Computed values

Compound  Symmetry  System  Functional  Peak τ-scaled power factor σS²/τ at 300 K under the constraint abs(S) ≥ 100 μV K⁻¹ [×10¹⁰ W/(m K² s)]  Peak τ-scaled power factor σS²/τ at 600 K under the constraint abs(S) ≥ 100 μV K⁻¹ [×10¹⁰ W/(m K² s)]  Peak τ-scaled power factor σS²/τ at 900 K under the constraint abs(S) ≥ 100 μV K⁻¹ [×10¹⁰ W/(m K² s)]
Al₂CS  I4̄2d  conduction electrons  HSE06 + spin-orbit coupling  2.5  12  30